monoclinic potassium gadolinium bromide (KGdBr<sub>4</sub>) (P2/m)
functional: r2SCAN+rVV10
exfoliation energy: 9.1 meV/Å²

LiAg2Al (Fm-3m)
functional: DFT (LDA)
density of states within about 0.2 eV of the Fermi level: 0.262 states/eV per atom
mean Fermi velocity: 12.28 10⁵ m/s